DFT results

formula; symmetry; theory; remark; result
ZrMoRu; I4mm; r²SCAN; -; "cell volume 101.2 Å³; number of formula units Z 2"
Sc2RhCoGa4; Amm2; PBEsol; -; "cell volume (Z = 2) 252.7 Å³; volume per atom 15.80 Å³"
AlGaAu3Sb5; R3m, no. 160; PBEsol; -; cell volume (hexagonal axes, Z = 3) 859.2 Å³
Al2Co3V; P4/mmm, no. 123; SevenNet-0 (machine-learned potential); -; "cell volume 70.78 Å³; number of formula units Z 1; volume per atom 11.80 Å³"
Al5CuNiPt2; P3m1, no. 156; PBEsol; -; cell volume (9 atoms) 145.0 Å³
CuCo2Se3; R3m; r2SCAN+rVV10; -; "cell volume (hexagonal axes) 303.1 Å³; number of formula units Z 3"
CaF2-type nickel disilicide; -; r2SCAN+rVV10; -; "cell volume 155.3 Å³; number of atoms in the cell 12"
L12 Pd3Sn; Pm-3m; rSCAN; -; "cell volume 64.24 Å³; number of atoms in the cell 4; volume per atom 16.06 Å³"
Zn2SrN2; P2/m, no. 10; PBEsol; -; "cell volume 72.51 Å³; number of formula units Z 1; volume per atom 14.50 Å³"
BaAl4C2N2; P42/m; HSEsol; -; "cell volume 225.0 Å³; number of atoms in the cell 18"
Cd2SeTe; R-3m; LDA; -; "cell volume (hexagonal axes) 283.6 Å³; number of formula units Z 3"
Ga2In2BAs5; I-4m2, no. 119; PBEsol; doubtful: it relaxed to a cell whose proportions differ from the given one's by over 8%; "cell volume 456.2 Å³; number of formula units Z 2"
PdPt3; I4/mmm; r²SCAN; -; cell volume (8 atoms) 121.5 Å³
scheelite strontium tungsten oxide; I41/a, no. 88; SCAN+rVV10; -; "cell volume 346.8 Å³; number of atoms in the cell 24"
Cs4FrHBr4; I4/m, no. 87; HSE06; -; "cell volume 950.6 Å³; number of atoms in the cell 20"
Rb2AsOF5; I4mm; r²SCAN; -; "cell volume 313.6 Å³; number of formula units Z 2"
FePdC2N2; R-3m, no. 166; r²SCAN; -; cell volume (hexagonal axes, Z = 3) 209.5 Å³
Pt7Ni2; Fmmm, no. 69; HSE06; doubtful; cell volume (36 atoms) 522.2 Å³
ordered Si0.5Ge0.25Sn0.25; P-4m2, no. 115; r²SCAN; -; cell volume (4 atoms) 96.61 Å³
dicopper oxide; Pn-3m, no. 224; PBEsol; -; cell volume (Z = 2) 75.45 Å³
Ag2Ba2SeTeCl2; P4mm, no. 99; HSE06; -; cell volume (8 atoms) 226.0 Å³
Ag4ZnAl; Cmmm; r²SCAN; -; cell volume (12 atoms) 194.5 Å³
Ga2Si2O7; C2/m, no. 12; HSE06; -; "cell volume (Z = 2) 228.9 Å³; volume per atom 10.41 Å³"
BaCrO4; Cmcm; PBEsol; -; "cell volume 419.9 Å³; number of atoms in the cell 24"